Fe3Sn2Ge in P6/mmm | DFT (r2SCAN) | cell volume: 104.0 Å³ | number of atoms in the cell: 6 | volume per atom: 17.34 Å³
Ga4PAs3 in Pmm2 | GFN1-xTB (tight binding) | cell volume: 189.0 Å³ | number of formula units Z: 1 | volume per atom: 23.63 Å³
ScMg2Se3F in P-6m2 | DFT (PBEsol) | cell volume: 126.6 Å³ | number of atoms in the cell: 7 | volume per atom: 18.09 Å³
MgSnO2 in P21/m | PBE+D3(BJ) | cell volume (Z = 2): 125.7 Å³ | volume per atom: 15.71 Å³
WMoS2Se2 in R3m | PBE+D3(BJ) | cell volume (hexagonal axes, 18 atoms): 333.1 Å³
LiAlSi2As4 in P-42c | DFT (r2SCAN) | cell volume (16 atoms): 345.8 Å³
niobium monophosphide (NbP) in P63/mmc | PET-OMAD-S (machine-learned potential) (remark: doubtful: it relaxed to a cell whose proportions differ from the given one's by over 8%) | cell volume (8 atoms): 127.9 Å³
TiTcNiAl in F-43m | PET-OMat-S (machine-learned potential) | cell volume (Z = 4): 218.1 Å³ | volume per atom: 13.63 Å³
Sn2Si3CGe4 in Imm2 | DFT (r2SCAN) | cell volume: 427.7 Å³ | number of formula units Z: 2
LaAuCd in P-62m | r2SCAN+rVV10 | cell volume: 222.8 Å³ | number of formula units Z: 3
K2TlSb2 in Pnma | DFT (r2SCAN) | cell volume (Z = 8): 1568 Å³ | volume per atom: 39.21 Å³
InGa3As4 in P-43m | DFT (PBE) | cell volume: 201.7 Å³ | number of formula units Z: 1 | volume per atom: 25.21 Å³
SrLi4P2 in Cmmm | rev-vdW-DF2 | cell volume: 265.3 Å³ | number of formula units Z: 2
gallium monoarsenide (GaAs) in R-3m | GFN1-xTB (tight binding) | cell volume (hexagonal axes, 12 atoms): 305.4 Å³
C10H10Br6IN2P in C2/m | r2SCAN+D3(BJ) | cell volume (60 atoms): 959.1 Å³
IrRhIn2 in P4/mmm | DFT-LDA | cell volume (4 atoms): 64.32 Å³
Hf3ZnAl3 in C2/m | DFT (r2SCAN) | cell volume: 506.0 Å³ | number of formula units Z: 4
MgTiB4 in P6/mmm | DFT-LDA | cell volume (6 atoms): 52.55 Å³
Mn7O8 in I4/mmm | PBE+U | cell volume (30 atoms): 351.6 Å³
rhenium tetraboride (ReB4) in P63/mmc | BEEF-vdW | cell volume (Z = 2): 80.90 Å³
HfWC in Pnma | DFT (PBE) | cell volume (Z = 4): 170.1 Å³
Al4PAs2Sb in Pmm2 | GFN1-xTB (tight binding) | cell volume: 178.1 Å³ | number of formula units Z: 1 | volume per atom: 22.27 Å³
c-boron monoarsenide | DFT (r2SCAN) | cell volume (Z = 4): 109.7 Å³
KBaSeI in P4/mmm | DFT-LDA | cell volume: 145.4 Å³ | number of formula units Z: 1